First-principles data

Crystal & Symmetry & Functional & Remark & Result \\
\hline
SrLaGaS4 & P21/m & r2SCAN+rVV10 & elastically unstable & stiffness matrix element C$_{46}$ -5.9 GPa \\
orthorhombic ScMoO$_{4}$ & No. 60 & r2SCAN+U & - & stiffness matrix element C$_{44}$ 85.3 GPa; stiffness matrix element C$_{55}$ 103 GPa; stiffness matrix element C$_{66}$ 123 GPa \\
KC6HO4Cl2·2H2O & P21/c & r2SCAN+rVV10 & - & stiffness matrix element C$_{44}$ 8.8 GPa; stiffness matrix element C$_{55}$ 8.4 GPa; stiffness matrix element C$_{66}$ 11.1 GPa; stiffness matrix element C$_{15}$ 7.8 GPa; stiffness matrix element C$_{25}$ 1.9 GPa; stiffness matrix element C$_{35}$ 1.5 GPa \\
monoclinic Sr$_{5}$Sn$_{4}$ & No. 12 & DFT (r2SCAN) & - & stiffness matrix element C$_{11}$ 48.9 GPa; stiffness matrix element C$_{12}$ 22.2 GPa; stiffness matrix element C$_{13}$ 21.8 GPa; stiffness matrix element C$_{22}$ 69.0 GPa; stiffness matrix element C$_{23}$ 18.6 GPa; stiffness matrix element C$_{33}$ 57.6 GPa \\
tetragonal Pd$_{3}$CuAl$_{2}$ & No. 123 & DFT (r2SCAN) & - & stiffness matrix element C$_{11}$ 184 GPa; stiffness matrix element C$_{12}$ 169 GPa; stiffness matrix element C$_{13}$ 164 GPa; stiffness matrix element C$_{33}$ 180 GPa; stiffness matrix element C$_{44}$ 91.7 GPa; stiffness matrix element C$_{66}$ 95.3 GPa \\
orthorhombic yttrium scandate (YScO$_{3}$) & No. 73 & DFT (r2SCAN) & - & stiffness matrix element C$_{11}$ 238 GPa; stiffness matrix element C$_{12}$ 119 GPa; stiffness matrix element C$_{13}$ 117 GPa; stiffness matrix element C$_{22}$ 250 GPa; stiffness matrix element C$_{23}$ 119 GPa; stiffness matrix element C$_{33}$ 256 GPa \\
orthorhombic ZnBeTe$_{2}$ & No. 31 & r2SCAN+rVV10 and r2SCAN & - & stiffness matrix element C$_{44}$ 42.1 GPa; stiffness matrix element C$_{55}$ 41.5 GPa; stiffness matrix element C$_{66}$ 22.0 GPa \\
CoHfF6 & R-3 & r2SCAN+U & - & stiffness matrix element C$_{15}$ -1.3 GPa \\
monoclinic Ag$_{2}$InTe$_{3}$ & No. 9 & r2SCAN+rVV10 & - & stiffness matrix element C$_{44}$ 4.5 GPa; stiffness matrix element C$_{55}$ 8.1 GPa; stiffness matrix element C$_{66}$ 10.8 GPa; stiffness matrix element C$_{15}$ 4.5 GPa; stiffness matrix element C$_{25}$ -3.9 GPa; stiffness matrix element C$_{35}$ 0.5 GPa \\
monoclinic Sc$_{6}$Pt$_{5}$Ge & No. 10 & DFT (r2SCAN) & - & stiffness matrix element C$_{46}$ 0.9 GPa \\
body-centered cubic gold & - & DFT (r2SCAN) & elastically unstable & stiffness matrix element C$_{11}$ 145 GPa; stiffness matrix element C$_{12}$ 155 GPa; stiffness matrix element C$_{44}$ 55.3 GPa \\
monoclinic zinc monoantimonide (ZnSb) & No. 14 & r2SCAN+rVV10 & - & stiffness matrix element C$_{44}$ 44.9 GPa; stiffness matrix element C$_{55}$ 32.2 GPa; stiffness matrix element C$_{66}$ 16.8 GPa; stiffness matrix element C$_{15}$ 7.0 GPa; stiffness matrix element C$_{25}$ 7.8 GPa; stiffness matrix element C$_{35}$ 2.2 GPa \\
triclinic MnAu$_{8}$Al$_{2}$ & No. 2 & DFT (r2SCAN) & - & stiffness matrix element C$_{11}$ 179 GPa; stiffness matrix element C$_{12}$ 117 GPa; stiffness matrix element C$_{13}$ 109 GPa; stiffness matrix element C$_{22}$ 132 GPa; stiffness matrix element C$_{23}$ 119 GPa; stiffness matrix element C$_{33}$ 177 GPa \\
monoclinic K$_{2}$Li$_{2}$PaSe$_{4}$ & No. 12 & r2SCAN+rVV10 & - & stiffness matrix element C$_{11}$ 68.6 GPa; stiffness matrix element C$_{12}$ 14.3 GPa; stiffness matrix element C$_{13}$ 17.5 GPa; stiffness matrix element C$_{22}$ 73.4 GPa; stiffness matrix element C$_{23}$ 17.4 GPa; stiffness matrix element C$_{33}$ 52.1 GPa \\
Hf2Co3Sn2 & R3m & DFT (r2SCAN) & - & stiffness matrix element C$_{11}$ 254 GPa; stiffness matrix element C$_{12}$ 103 GPa; stiffness matrix element C$_{13}$ 88.5 GPa; stiffness matrix element C$_{33}$ 257 GPa; stiffness matrix element C$_{44}$ 82.1 GPa; stiffness matrix element C$_{14}$ -5.7 GPa \\
tetragonal Nb$_{5}$MoSb$_{2}$ & No. 115 & DFT (r2SCAN) & - & stiffness matrix element C$_{11}$ 347 GPa; stiffness matrix element C$_{12}$ 111 GPa; stiffness matrix element C$_{13}$ 107 GPa; stiffness matrix element C$_{33}$ 371 GPa; stiffness matrix element C$_{44}$ 84.2 GPa; stiffness matrix element C$_{66}$ 83.0 GPa \\